First-principles data

Within r2SCAN meta-GGA, La2Zn3Al5 [Ibam] is found to have an elastic constant (C11) of 120 GPa, an elastic constant (C12) of 63.2 GPa, an elastic constant (C13) of 61.4 GPa, an elastic constant (C22) of 137 GPa, an elastic constant (C23) of 29.1 GPa and an elastic constant (C33) of 140 GPa.